{"formula": "Cu(001)–CeO2(111) interface", "xc": "r²SCAN+rVV10 with HSE06 band edges", "Schottky barrier height for electrons [eV]": 0.80}
{"formula": "NiSi2(111) (Fm-3m)/InGaZnO4(11-20) (R3m)", "xc": "r²SCAN+rVV10 with HSE06 band edges", "remark": "this method failed a lab check: a barrier's change between two metals on one substrate", "Schottky barrier height for electrons [eV]": -0.13, "Schottky barrier height for holes [eV]": 3.12}
{"formula": "LaSb(100) (Fm-3m)/CsH(100) (Fm-3m)", "xc": "r²SCAN+rVV10 with HSE06 band edges", "remark": "this method failed a lab check: a barrier's change between two metals on one substrate", "Schottky barrier height for electrons [eV]": 0.49, "Schottky barrier height for holes [eV]": 2.73}
{"formula": "single-layer ZrS2 in contact with Sb(0001)", "xc": "r²SCAN+rVV10 with HSE06 band edges", "remark": "this method failed a lab check: a barrier's change between two contacts, against spectra", "Schottky barrier height for electrons [eV]": 0.250, "Schottky barrier height for holes [eV]": 1.74}